Calculations on Au₂Cu₄O₇ [C2, monoclinic] with r²SCAN yield a bulk modulus of 108 GPa.
With r2SCAN+rVV10, we obtain for BiCuHgOSe₂ [P2₁/m, monoclinic] a net magnetic moment of 0.00 μB per atom.
Calculations on Cu₂GeMg [Fm3̄m, cubic] (with the lattice vectors of LiCu₂Ge) with MS2 yield a calculated band gap of 0.00 eV.
Calculations on the ordered CoGe₀.₅Si₀.₅ (100) surface [P2₁, monoclinic] (9.1-Å-thick slab) with PW91 (remark: doubtful: it includes the strain energy of another functional's geometry) yield a surface energy of 1.57 J/m².
With r²SCAN, we obtain for Cu₂FeHfS₄ [P4̄m2, tetragonal] a volume of 19.4 Å³ per atom.
Calculations on Cl₄Gd₂OsSc₂ [Cc, monoclinic] with r²SCAN yield a largest altermagnetic splitting of 0.20 eV, a mean altermagnetic splitting of 0.044 eV and a lead of the best altermagnetic order over the best other of 5.9 meV per magnetic atom.
With r²SCAN, we obtain for NbMnBe [P-62m] a largest atomic moment of 2.66 μB, a magnetisation of 0.53 T, a size of the spin polarisation at Fermi level of 46 % and a lead of parallel spins over the best other order of 145 meV per magnetic atom.
Calculations on ordered W₀.₂₅Mo₀.₇₅S₂ [Pm, monoclinic] with GGA-PBE (remark: doubtful) yield a mean electron effective mass of 0.62 electron masses.
With r²SCAN, we obtain for Ga₂GeNi₃ [P6/mmm, hexagonal] a resistivity at 300 K of 10.1 μΩ cm.
With r2SCAN+rVV10, we obtain for orthorhombic BiSbSe3 [Pnma] a net magnetic moment of 0.00 μB per atom.
Calculations on B₂IrLuNi [I4̄m2, tetragonal] with r²SCAN yield a density of 12.58 g/cm³, a cohesive energy of 6.38 eV/atom and a states at Fermi level of 0.32 per eV per atom.
With HSE, we obtain for GeMgO₆Te [P312, trigonal] a volume of 10.8 Å³ per atom.